Computed values

spinel ZnGa2O4, N replacing O by r2SCAN with HSE06 band edges → zero-phonon line (ZPL) for electron capture at q = 0 2.31 eV, relaxation energy E_rel (electron capture, initial charge 0) 1.02 eV, mean energy of the phonons coupled to electron capture by a center of charge 0 60 meV, lower limit of the Huang-Rhys parameter for electron capture at q = 0 16.9, classical ΔEb for nonradiative electron capture at charge 0 0.41 eV, emission peak energy for radiative electron capture in charge state 0 1.29 eV